Simulation summary

r²SCAN+rVV10 gives Y₆ZnSb₂ (P6̄2m, no. 189) a unit cell volume (Z = 1) of 248.9 Å³ and a volume per atom of 27.66 Å³.
PBEsol gives YSiGeTaO8 (I-4) a unit cell volume of 245.7 Å³, a number of formula units Z of 2 and a volume per atom of 10.24 Å³.
r2SCAN predicts that Zr₃CoC (Cmcm, no. 63) has a unit cell volume (20 atoms) of 334.8 Å³ and a volume per atom of 16.74 Å³.
r2SCAN gives CsPbO6I (P312) a unit cell volume (9 atoms) of 174.8 Å³.
r2SCAN predicts that BaAl₂Ge₂ (I4/mmm, no. 139) has a unit cell volume of 237.9 Å³ and a number of formula units Z of 2.
PET-MAD-S 1.6 (machine-learned potential) gives RbCu₃S₂ (C2/m, no. 12) a unit cell volume of 446.7 Å³ and a number of formula units Z of 4.
rev-vdW-DF2 predicts that TaPtTe₄ (P2/m, no. 10) has a unit cell volume of 163.0 Å³, a number of formula units Z of 1 and a volume per atom of 27.17 Å³.
r2SCAN predicts that Sr₃ScSn₂O₉ (P3̄m1, no. 164) has a unit cell volume (Z = 1) of 203.4 Å³ and a volume per atom of 13.56 Å³.
PBE+D3(BJ) predicts that WMo2VSe8 (Pm) has a unit cell volume (12 atoms) of 234.9 Å³.
HSE06 predicts that SrNi₂GaSi (P4/nmm, no. 129) (remark: doubtful: it relaxed to a cell whose proportions differ from the given one's by over 8%) has a unit cell volume of 168.7 Å³ and a number of formula units Z of 2.
r2SCAN predicts that SrAl₂B₂S₇ (R32, no. 155) has a unit cell volume (hexagonal axes) of 963.1 Å³ and a number of atoms in the cell of 36.
LAK predicts that Pd₃In (Pm3̄m, no. 221) has a unit cell volume of 69.66 Å³ and a number of formula units Z of 1.
LDA gives MgCd₃S₄ (P3m1, no. 156) a unit cell volume of 188.3 Å³ and a number of formula units Z of 1.
r2SCAN gives TaIr2Ni (P4/mmm) a unit cell volume (4 atoms) of 56.10 Å³.
PBE predicts that Nb₄MoCN₄ (R3m, no. 160) has a unit cell volume (hexagonal axes) of 324.0 Å³, a number of atoms in the cell of 30 and a volume per atom of 10.80 Å³.
PET-MAD-S 1.6 (machine-learned potential) gives cesium hexafluoroplatinate(IV) (P3̄m1, no. 164) a unit cell volume (9 atoms) of 168.2 Å³.